Q: What does r2SCAN give for Cu3ZnGe (P-1)?
A: The absorption cross section per particle volume (C_abs/V) for a small sphere immersed in water, 400 to 700 nm is 16 μm²/μm³ and the absorption cross section per particle volume (C_abs/V) for a small sphere immersed in water, 700 to 1350 nm is 2.9 μm²/μm³.

Task: estimate the r2SCAN+rVV10 result for Cs3InSb2 (Pnma).
Answer: net magnetization 0.00 μ_B/atom

Task: estimate the r2SCAN result for RuVNb3 (C2/m, no. 12).
Answer: number of electrons in occupied 4d states per Nb atom 4.2, occupied Nb 4d band centre relative to EF -2.18 eV, number of electrons in occupied 3d states per V atom 3.8, occupied V 3d band centre relative to EF -1.51 eV, number of electrons in occupied 4d states per Ru atom 7.2 and occupied Ru 4d band centre relative to EF -3.06 eV

Task: estimate the r2SCAN result for Pu3NaRb2O12 (R-3m, no. 166).
Answer: E_above_hull 58 meV/atom, E_coh 4.92 eV atom⁻¹, calculated density 5.85 g/cm³ and heat of formation with spin-orbit effects included -2.432 eV atom⁻¹

Task: estimate the r2SCAN result for a neutral Ba vacancy in Al2Ba3N4 (Pnna, no. 52) (site 8e at 0.12 0.16 0.41, Ba-rich).
Answer: unrelaxed defect formation energy 5.28 eV and net moment change 0.0 Bohr magnetons

Task: estimate the r2SCAN result for triclinic potassium gadolinium molybdate.
Answer: frequency-pressure slope of the highest phonon mode 1.4 cm-1/GPa, Grüneisen constant of the highest-frequency vibration 0.07, γ_min for phonon modes with ω ≥ 50 cm-1 -0.01 and bulk modulus (K) 51 GPa

Task: estimate the DD-r2SCANH result for C8H12O4 (P-1) (at 8 GPa).
Answer: theoretical bandgap energy 6.57 eV

Q: What does r2SCAN+rVV10 give for CuHTe (P213)?
A: The heat of formation is 0.11 eV atom⁻¹.

Q: What does r2SCAN give for Ti2Cr (I4/mmm)?
A: The wavelength of the dip in reflectivity is 460 nm and the reflectance at the dip minimum is 47 %.

Q: What does r2SCAN give for Al3Au5La2 (Ibam, no. 72)?
A: The ħω_p is 3.12 eV, the rms electron group velocity at EF is 3.67 ×10⁵ m/s, the resistivity–mean free path product (ρλ) is 20.4 ×10⁻¹⁶ Ω m², the minimum plasma energy ħω_p is 2.57 eV, the maximum plasma frequency is 3.91 eV and the product of bulk resistivity and mean free path (ρ0λ) along the optimal axis is 13.4 ×10⁻¹⁶ Ω m².

Task: estimate the r2SCAN result for WSc2O6 (P42/mnm, no. 136).
Answer: in-plane (ab) electron effective mass 4.8 m0 and c-axis electron effective mass 1.2 m0

Task: estimate the r2SCAN result for W7Nb (P4/mmm, no. 123).
Answer: optical reflectivity R at 450 nm 52 %, optical reflectivity R at 550 nm 55 %, optical reflectivity R at 633 nm 58 % and optical reflectivity R at 650 nm 58 %